Compound & Symmetry & System & Method & Remark & Result \\
\hline
Ba₄Hf₃S₁₀ & I4/mmm, tetragonal & n-type carriers & r2SCAN + SOC & The undoped crystal's own electrons and holes change the coefficient by 10 μV/K or more up to 10¹⁸ per cm³ at 900 K, and the second set's often at heavier doping and lower temperature too. Those values hang on the gap, and on giving electrons and holes the same relaxation time. r2SCAN usually makes a gap too narrow. HSE06 gives these bands a gap of 1.43 eV & thermopower at 900 K for a doping level of 1e+18 cm⁻³ -502 μV K⁻¹; thermopower at 900 K for a doping level of 1e+19 cm⁻³ -348 μV K⁻¹; thermopower at 900 K for a doping level of 1e+20 cm⁻³ -160 μV K⁻¹ \\
Cd₇ZnTe₈ & F4̄3m, cubic & n-type carriers & r2SCAN + SOC & - & thermopower at 900 K for a doping level of 1e+18 cm⁻³ -346 μV K⁻¹; thermopower at 900 K for a doping level of 1e+19 cm⁻³ -168 μV K⁻¹ \\
double perovskite Ca₂ScNbO₆ & - & p-type conduction & HSE06 + SOC & - & thermopower at 900 K for a doping level of 1e+18 cm⁻³ 920 μV K⁻¹; thermopower at 900 K for a doping level of 1e+19 cm⁻³ 722 μV K⁻¹; thermopower at 900 K for a doping level of 1e+20 cm⁻³ 524 μV K⁻¹; thermopower at 900 K for a doping level of 1e+21 cm⁻³ 328 μV K⁻¹ \\
dolomite-type CaSn(BO₃)₂ & - & p-type conduction & HSE06 + SOC & - & thermopower at 900 K for a doping level of 1e+18 cm⁻³ 866 μV K⁻¹; thermopower at 900 K for a doping level of 1e+19 cm⁻³ 668 μV K⁻¹; thermopower at 900 K for a doping level of 1e+20 cm⁻³ 470 μV K⁻¹; thermopower at 900 K for a doping level of 1e+21 cm⁻³ 272 μV K⁻¹ \\
Cs₃BP₂ & C2/c, monoclinic & p-type conduction & r2SCAN + SOC & - & thermopower at 900 K for a doping level of 1e+18 cm⁻³ 819 μV K⁻¹; thermopower at 900 K for a doping level of 1e+19 cm⁻³ 620 μV K⁻¹; thermopower at 900 K for a doping level of 1e+20 cm⁻³ 422 μV K⁻¹; thermopower at 900 K for a doping level of 1e+21 cm⁻³ 223 μV K⁻¹ \\
beta-Zn₂P₂O₇ & C2/m, monoclinic & p-type conduction & HSE06 + SOC & - & thermopower at 900 K for a doping level of 1e+18 cm⁻³ 710 μV K⁻¹; thermopower at 900 K for a doping level of 1e+19 cm⁻³ 512 μV K⁻¹; thermopower at 900 K for a doping level of 1e+20 cm⁻³ 316 μV K⁻¹; thermopower at 900 K for a doping level of 1e+21 cm⁻³ 141 μV K⁻¹ \\
ErCuPb & P6₃mc, hexagonal & p-type conduction & r2SCAN + SOC & The undoped crystal's own electrons and holes change the coefficient by 10 μV/K or more up to 10²⁰ per cm³ at 300 K, up to 10²¹ at 600 K and up to 10²¹ at 900 K, and the second set's often at heavier doping and lower temperature too. Those values, of which some even have their sign reversed, hang on the overlap, and on giving electrons and holes the same relaxation time. r2SCAN can close a real gap. In the DFT code and without spin-orbit coupling, HSE06 gives these bands no gap & thermopower at 900 K for a doping level of 1e+18 cm⁻³ -34 μV K⁻¹; thermopower at 900 K for a doping level of 1e+19 cm⁻³ -33 μV K⁻¹; thermopower at 900 K for a doping level of 1e+20 cm⁻³ -32 μV K⁻¹; thermopower at 900 K for a doping level of 1e+21 cm⁻³ 7 μV K⁻¹ \\
HoSe₂ & P4/nmm, tetragonal & p-type conduction & r2SCAN + SOC & The undoped crystal's own electrons and holes change the coefficient by 10 μV/K or more up to 10²⁰ per cm³ at 300 K, up to 10²¹ at 600 K and up to 10²¹ at 900 K, and the second set's often at heavier doping and lower temperature too. Those values hang on the overlap, and on giving electrons and holes the same relaxation time. r2SCAN can close a real gap & thermopower at 900 K for a doping level of 1e+18 cm⁻³ 1 μV K⁻¹; thermopower at 900 K for a doping level of 1e+19 cm⁻³ 1 μV K⁻¹; thermopower at 900 K for a doping level of 1e+20 cm⁻³ 1 μV K⁻¹; thermopower at 900 K for a doping level of 1e+21 cm⁻³ 0 μV K⁻¹ \\
CuSnSbSe₃ & P2₁/m, monoclinic & p-type conduction & HSE06 + SOC & - & thermopower at 900 K for a doping level of 1e+18 cm⁻³ 80 μV K⁻¹; thermopower at 900 K for a doping level of 1e+19 cm⁻³ 370 μV K⁻¹; thermopower at 900 K for a doping level of 1e+20 cm⁻³ 254 μV K⁻¹; thermopower at 900 K for a doping level of 1e+21 cm⁻³ 98 μV K⁻¹ \\
Sr₅SnSe₆ & C2/m, monoclinic & p-type conduction & r2SCAN + SOC & - & thermopower at 900 K for a doping level of 1e+18 cm⁻³ 750 μV K⁻¹; thermopower at 900 K for a doping level of 1e+19 cm⁻³ 552 μV K⁻¹; thermopower at 900 K for a doping level of 1e+20 cm⁻³ 353 μV K⁻¹; thermopower at 900 K for a doping level of 1e+21 cm⁻³ 145 μV K⁻¹ \\
luzonite-type InGa₃P₄ & - & n-type carriers & r2SCAN + SOC & - & thermopower at 900 K for a doping level of 1e+18 cm⁻³ -597 μV K⁻¹; thermopower at 900 K for a doping level of 1e+19 cm⁻³ -408 μV K⁻¹; thermopower at 900 K for a doping level of 1e+20 cm⁻³ -259 μV K⁻¹; thermopower at 900 K for a doping level of 1e+21 cm⁻³ -139 μV K⁻¹ \\
Cu₂HgGeTeS₃ & Cm, monoclinic & p-type conduction & r2SCAN + SOC & The undoped crystal's own electrons and holes change the coefficient by 10 μV/K or more up to 10¹⁸ per cm³ at 300 K, up to 10¹⁹ at 600 K and up to 10²⁰ at 900 K, and the second set's often at heavier doping and lower temperature too. Those values, of which some even have their sign reversed, hang on the gap, and on giving electrons and holes the same relaxation time. r2SCAN usually makes a gap too narrow. HSE06 gives these bands a gap of 0.80 eV & thermopower at 900 K for a doping level of 1e+18 cm⁻³ -102 μV K⁻¹; thermopower at 900 K for a doping level of 1e+19 cm⁻³ -49 μV K⁻¹; thermopower at 900 K for a doping level of 1e+20 cm⁻³ 267 μV K⁻¹; thermopower at 900 K for a doping level of 1e+21 cm⁻³ 167 μV K⁻¹ \\
Ag₂PdO₂ & Immm, orthorhombic & p-type conduction & HSE06 + SOC & - & thermopower at 900 K for a doping level of 1e+18 cm⁻³ 685 μV K⁻¹; thermopower at 900 K for a doping level of 1e+19 cm⁻³ 548 μV K⁻¹; thermopower at 900 K for a doping level of 1e+20 cm⁻³ 353 μV K⁻¹; thermopower at 900 K for a doping level of 1e+21 cm⁻³ 178 μV K⁻¹ \\
costibite CoSbS & - & n-type carriers & r2SCAN + SOC & The undoped crystal's own electrons and holes change the coefficient by 10 μV/K or more up to 10²⁰ per cm³ at 300 K, up to 10²⁰ at 600 K and up to 10²¹ at 900 K, and the second set's often at heavier doping and lower temperature too. Those values, of which some even have their sign reversed, hang on the overlap, and on giving electrons and holes the same relaxation time. r2SCAN can close a real gap. HSE06 gives these bands a gap of 0.58 eV & thermopower at 900 K for a doping level of 1e+18 cm⁻³ -8 μV K⁻¹; thermopower at 900 K for a doping level of 1e+19 cm⁻³ -12 μV K⁻¹; thermopower at 900 K for a doping level of 1e+20 cm⁻³ -46 μV K⁻¹; thermopower at 900 K for a doping level of 1e+21 cm⁻³ -146 μV K⁻¹ \\
CdInSbS & R3m, rhombohedral & n-type carriers & HSE06 + SOC & - & thermopower at 900 K for a doping level of 1e+18 cm⁻³ -12 μV K⁻¹; thermopower at 900 K for a doping level of 1e+19 cm⁻³ -81 μV K⁻¹; thermopower at 900 K for a doping level of 1e+20 cm⁻³ -78 μV K⁻¹ \\
Rb₂Pd(NO₂)₂Cl₂ & Cmce, orthorhombic & n-type carriers & r2SCAN + SOC & - & thermopower at 900 K for a doping level of 1e+18 cm⁻³ -802 μV K⁻¹; thermopower at 900 K for a doping level of 1e+19 cm⁻³ -604 μV K⁻¹; thermopower at 900 K for a doping level of 1e+20 cm⁻³ -405 μV K⁻¹; thermopower at 900 K for a doping level of 1e+21 cm⁻³ -206 μV K⁻¹ \\